Computed values

Y4Cr2NbSbO14 in P2221 by r2SCAN+U, quasi-harmonic to first order, at constant pressure, with the electrons' part, if any -> r2SCAN+U isobaric heat capacity at 300 K 425 J/(mol K)
orthorhombic BaTm2NiO5 in Immm by r2SCAN+U, quasi-harmonic to first order, at constant pressure, with the electrons' part, if any -> r2SCAN+U isobaric heat capacity at 300 K 190.8 J/(mol K)